Calculations on the (121) face of vanadium aluminum carbide V₅AlC₂ [Immm, #71] with r²SCAN yield a surface energy of 2.66 J m⁻².
With r²SCAN, we obtain for the (310) face of Mg-Co compound Mg₃Co₂ [P4₁32, #213] a surface energy of 1.15 J m⁻².
Calculations on the (121) surface of LiZnSiPN4 [I-4] with r²SCAN yield a surface energy of 2.49 J m⁻².
With r²SCAN, we obtain for Ba₃CO₅ (111) [I4/mcm, #140] a surface energy of 0.61 J m⁻².